Calculations on Pt2MoTeSe5 (Cm) with optPBE-vdW yield a volume of the unit cell (Z = 2) of 427.7 Å³ and a volume per atom of 23.76 Å³.

Calculations on ordered ScLaSb0.75As0.25 (Amm2) with DFT (PBEsol) yield a conventional cell volume of 607.2 Å³, a number of atoms in the cell of 24 and a volume per atom of 25.30 Å³.